Simulation summary

## trigonal Ba3SeS2 (No. 164), T/K = 300
r2SCAN+rVV10 results
frequency below which phonons contribute 50% of κL in 100 nm grains: 60 cm-1
frequency below which phonons contribute 90% of κL in 100 nm grains: 99 cm-1

## monoclinic CeSe2S (No. 11), T/K = 300
r2SCAN+rVV10 results
frequency below which phonons contribute 50% of κL in 100 nm grains: 48 cm-1
frequency below which phonons contribute 90% of κL in 100 nm grains: 136 cm-1